DFT results

CsORb [F-43m, #216] | vdW-DF-cx | unit cell volume (Z = 4): 318.7 Å³
Be4HfN4 [R3m] | r²SCAN | cell volume V (hexagonal axes): 228.4 Å³ | number of atoms in the cell: 27